DFT results

According to DFT (r2SCAN), a (101)-oriented orthorhombic ScRuSi surface has an E_surf of 1.53 J/m².